DFT results

When Al1 Cu1 Te2 (I-42d) is calculated with B3LYP, the total magnetic moment is 0.00 μB per formula unit.

We ran HSE06 on La1 Mg1 O6 Sr1 Ta1 (Pc) and found that its total magnetic moment is 0.00 μB per formula unit.

When Cl6 Fe1 In1 (P-1) is calculated with r²SCANh, the total magnetic moment is 0.00 μB per formula unit.

When Co1 Cu2 Ni2 (I4/mmm) is calculated with revPBE (remark: other calculations of this phase find no net moment), the total magnetic moment is 2.75 μB per formula unit.